DFT results

We ran r2SCAN meta-GGA on Pr2Co2Al (C2/c) and found that its conventional cell volume is 414.2 Å³, its number of atoms in the cell is 20 and its volume per atom is 20.71 Å³.
We ran r2SCAN+rVV10 on KCaBr2Cl (Cmcm) and found that its conventional cell volume (20 atoms) is 595.6 Å³.
When YTiAl4 (F-43m) is calculated with HISS, the conventional cell volume (Z = 4) is 429.5 Å³ and the volume per atom is 17.89 Å³.
We ran DFT-LDA on D022 NbAl3 and found that its conventional cell volume is 122.5 Å³ and its number of atoms in the cell is 8.
When ZrAuAl (Imma) is calculated with PET-MAD-S 1.6 (machine-learned potential), the conventional cell volume is 215.0 Å³ and the number of atoms in the cell is 12.
We ran DFT (PBEsol) on SnMg2F6 (P-62m) and found that its conventional cell volume is 121.9 Å³ and its number of atoms in the cell is 9.
We ran PET-OMAD-S+D3(BJ) (machine-learned potential) on LiGaSTe (Cc) and found that its conventional cell volume (16 atoms) is 367.7 Å³.
We ran HSE06 hybrid DFT on CaLa2TiO6 (R-3) and found that its conventional cell volume (hexagonal axes, Z = 3) is 407.5 Å³.
When MnP-type PtSi is calculated with PET-OMAD-S (machine-learned potential), the conventional cell volume is 118.9 Å³ and the number of formula units Z is 4.
When LiBC (P63/mmc) is calculated with r2SCAN+rVV10, the conventional cell volume (Z = 2) is 45.30 Å³.
When Cd2Pb2S3Te (R3m) is calculated with DFT (PBEsol), the conventional cell volume (hexagonal axes) is 762.1 Å³, the number of atoms in the cell is 24 and the volume per atom is 31.75 Å³.
When Cu6InSn (P4/mmm) is calculated with PET-OMAD-S (machine-learned potential), the conventional cell volume (Z = 1) is 109.7 Å³.